Simulation summary

With PBEsol, we obtain for LaScO3 (P-6m2) a cell volume (Z = 1) of 91.45 Å³.
With PET-MAD-S 1.6 (machine-learned potential), we obtain for HfZrC2 (R-3m) a volume of the unit cell (hexagonal axes) of 154.0 Å³, a number of formula units Z of 3 and a volume per atom of 12.84 Å³.
With BEEF-vdW, we obtain for Na2MgCdAs2 (P-4m2) a volume of the unit cell of 143.4 Å³ and a number of formula units Z of 1.
With r2SCAN, we obtain for ScV2B6 (P6/mmm) a cell volume of 76.41 Å³ and a number of formula units Z of 1.
Calculations on CsK3Cd4Sb4 (P2/m) with PBE (remark: doubtful) yield a unit cell volume of 452.5 Å³ and a number of formula units Z of 1.
Calculations on Ga2AlN3 (I-4m2) with LDA yield a unit cell volume of 130.4 Å³, a number of formula units Z of 2 and a volume per atom of 10.86 Å³.
Calculations on Y3Si2C2 (I4/mmm) with LDA yield a unit-cell volume of 237.5 Å³ and a number of formula units Z of 2.
With r2SCAN, we obtain for TlIn3Se4 (I422) a conventional cell volume (Z = 2) of 457.3 Å³ and a volume per atom of 28.58 Å³.
Calculations on Pb2BiNbO6 (Pmm2) with MACE-MPA-0 (machine-learned potential) yield a unit cell volume (Z = 1) of 179.8 Å³ and a volume per atom of 17.98 Å³.
With r2SCAN, we obtain for CsKLi2Cd2O4 (Cm) a cell volume V of 329.3 Å³ and a number of formula units Z of 2.
With PBE, we obtain for SrHgPCl (Pmm2) a conventional cell volume of 117.8 Å³ and a number of formula units Z of 1.
Calculations on Cr3C2 (Pnma) with MACE-MPA-0 (a learned potential that was trained on PBE), at its own relaxed structure and not DFT's yield a cell volume of 171.2 Å³, a number of formula units Z of 4 and a volume per atom of 8.560 Å³.